Simulation summary

With r2SCAN meta-GGA, we obtain for CsKCrO4 (P21/m) an energy above hull (E_hull) of 15 meV/atom, a cohesion energy of 4.48 eV/atom and a volumetric mass density of 3.58 g/cc.
Calculations on Lu3Mg2CrS8 (lutetium magnesium chromium sulfide) (#166) with r2SCAN meta-GGA yield an energy above hull (E_hull) of 38 meV/atom, a cohesion energy of 5.00 eV/atom and a volumetric mass density of 4.69 g/cc.
With r2SCAN meta-GGA, we obtain for CsPbCuF6 (Imma) an energy above hull (E_hull) of 51 meV/atom, a cohesion energy of 3.73 eV/atom, a volumetric mass density of 5.43 g/cc and a SOC-corrected formation energy of -2.283 eV/atom.
Calculations on OsOBrCl (#44) with r2SCAN+rVV10 yield an energy above hull (E_hull) of 2 meV/atom, a cohesion energy of 4.29 eV/atom, a volumetric mass density of 6.86 g/cc and a SOC-corrected formation energy of -0.739 eV/atom.